Simulation summary

Within WC, RuAgZn₂ [Fm3̄m, cubic] is found to have a unit cell volume of 223.3 Å³ and a number of formula units Z of 4.

Within DFT (PBEsol), 312 MAX phase Ti₃C₂Ge is found to have a unit cell volume of 144.1 Å³ and a number of formula units Z of 2.

Within DFT (PBE), antiperovskite Cr₃GaN is found to have a unit cell volume (Z = 1) of 55.83 Å³.

cubic SrHfO₃ [Pm3̄m, cubic] was studied in SevenNet-0 (machine-learned potential), where its unit cell volume equals 71.02 Å³ and its number of formula units Z equals 1.

Within rev-vdW-DF2, SbB₂N₃ [P6₃/mmc, hexagonal] is found to have a unit cell volume of 151.2 Å³ and a number of formula units Z of 2.

Within DFT (r2SCAN), Dy₄Fe₂N₇ [C2/m, monoclinic] is found to have a unit cell volume of 314.1 Å³ and a number of atoms in the cell of 26.

Within DFT (PBEsol), Cd4S2SeTe [P-4m2] is found to have a unit cell volume of 223.0 Å³ and a number of atoms in the cell of 8.

Within revPBE+D3, inverse Heusler Fe₂CoSi is found to have a unit cell volume (16 atoms) of 169.1 Å³.

Within DFT (PBEsol), GaLu₃O₆ [R3, rhombohedral] is found to have a unit cell volume (hexagonal axes) of 365.4 Å³, a number of formula units Z of 3 and a volume per atom of 12.18 Å³.

NaCuHg [P6̄m2, hexagonal] was studied in DFT (PBE), where its unit cell volume equals 64.72 Å³, its number of formula units Z equals 1 and its volume per atom equals 21.57 Å³.

Within DFT (PBEsol), antifluorite K2O [Fm-3m] is found to have a unit cell volume of 255.7 Å³, a number of formula units Z of 4 and a volume per atom of 21.31 Å³.

B2 ScIr was studied in DFT (r2SCAN), where its unit cell volume (Z = 1) equals 33.31 Å³ and its volume per atom equals 16.66 Å³.

Ac₈Sn₄O₃ [Pmm2, orthorhombic] was studied in DFT (r2SCAN), where its unit cell volume equals 475.8 Å³, its number of formula units Z equals 1 and its volume per atom equals 31.72 Å³.

Within DFT (PBEsol), Hg5STe4 [R3m] is found to have a unit cell volume (hexagonal axes) of 985.7 Å³ and a number of formula units Z of 3.

Tl₅FeCl₈ [F4̄3m, cubic] was studied in r²SCAN+U+rVV10, where its unit cell volume (56 atoms) equals 1934 Å³.

Within r²SCAN+rVV10, Bi₂S [P2/m, monoclinic] is found to have a unit cell volume of 275.1 Å³ and a number of formula units Z of 3.

Cs₃MoN₃ [C2/m, monoclinic] was studied in DFT (r2SCAN), where its unit cell volume equals 717.1 Å³ and its number of atoms in the cell equals 28.

InI [Cmcm] was studied in AM05, where its unit cell volume equals 288.3 Å³, its number of formula units Z equals 4 and its volume per atom equals 36.04 Å³.

CrB-type NbB [Cmcm] was studied in DFT (PBEsol), where its unit cell volume (8 atoms) equals 89.77 Å³.

AgCd2InO4 [I-42m] was studied in r²SCAN+D4, where its unit cell volume equals 258.2 Å³ and its number of atoms in the cell equals 16.

RaLaF₅ [C2/c, monoclinic] was studied in DFT (r2SCAN), where its unit cell volume (Z = 4) equals 485.0 Å³ and its volume per atom equals 17.32 Å³.

Within DFT (PBEsol), MgCu₂SiTe₄ [I4̄2m, tetragonal] is found to have a unit cell volume (16 atoms) of 436.1 Å³.

Within DFT (r2SCAN), Al₄B₆O₁₅ [R3, rhombohedral] is found to have a unit cell volume (hexagonal axes, Z = 3) of 734.2 Å³ and a volume per atom of 9.790 Å³.

Within DFT (r2SCAN), ZnTe [I4/m, tetragonal] is found to have a unit cell volume (Z = 8) of 543.4 Å³.